Computed values

Task: estimate the r²SCAN result for PdCuAuZn [F$\bar{4}$3m, no. 216].
Answer: reflectance at a wavelength of 450 nm 48 %, reflectance at a wavelength of 550 nm 61 %, reflectance at a wavelength of 633 nm 68 % and reflectance at a wavelength of 650 nm 69 %